GePtS3Se (Pm) | r2SCAN+rVV10 | mean bond length between the Ge site and its 8 nearest neighbours: 2.698 Å